First-principles data

## KInTe2 in I4/mcm
PET-OMAD, quasi-harmonic to first order, at constant pressure (on a structure that the potential relaxed and DFT didn't) results
heat capacity at constant pressure at 300 K by a learned potential: 99.2 J/(mol K)

## holmium oxyhydroxide (HoO(OH)) in Pmn2_1
a learned potential, harmonic, on a structure that the potential relaxed and DFT didn't results
upper-to-lower edge frequency ratio of the lowest phonon band gap (machine-learning potential, 1 if no gap): 1.17
zero-point energy from a machine-learned potential: 120.7 meV atom⁻¹
harmonic lattice entropy at 298 K from ML force field phonons: 72.0 J/(mol K)

## Mn5O8(OH)2 in Cm
PET-OMat, quasi-harmonic to first order, at constant pressure (on a structure that the potential relaxed and DFT didn't) results
heat capacity at constant pressure at 300 K by a learned potential: 284 J/(mol K)

## Heusler TiFe2Sn
DFT-PBEsol results
lowest zone-centre optic mode frequency (negative when imaginary): 236.1 cm^-1
linear CTE α_avg (300 K): 8.264 10⁻⁶/K
average Grüneisen parameter at 300 K: 1.793
C_p at 300 K: 92.40 J/(mol K)
third-law entropy at 298.15 K: 103.92 J/(mol K)

## Lu5ScGa10O24 in I-4c2
a learned potential, harmonic, on a structure that the potential relaxed and DFT didn't results
upper-to-lower edge frequency ratio of the lowest phonon band gap (machine-learning potential, 1 if no gap): 1.01
zero-point energy from a machine-learned potential: 69.9 meV atom⁻¹
harmonic lattice entropy at 298 K from ML force field phonons: 732 J/(mol K)

## CdZn2SSe2 in I-4m2
DFT-PBEsol results
lowest zone-centre optic mode frequency (negative when imaginary): 49.54 cm^-1
linear CTE α_avg (300 K): 6.068 10⁻⁶/K
average Grüneisen parameter at 300 K: 0.692
C_p at 300 K: 141.42 J/(mol K)
third-law entropy at 298.15 K: 218.52 J/(mol K)

## Sc2ZrO5 in P-1
a learned potential, harmonic, on a structure that the potential relaxed and DFT didn't results
upper-to-lower edge frequency ratio of the lowest phonon band gap (machine-learning potential, 1 if no gap): 1
zero-point energy from a machine-learned potential: 71.7 meV atom⁻¹
harmonic lattice entropy at 298 K from ML force field phonons: 128.8 J/(mol K)

## InB2N3 in P3m1
PET-OMAD-S (machine-learned potential) results
third-law entropy at 298.15 K: 66.96 J/(mol K)